Calculated properties

GaPtZr (P6₃/mmc), +1.5% uniaxial strain along [11-20] by rev-vdW-DF2 (remark: without LO-TO splitting) → top zone-centre optical mode 256 cm^-1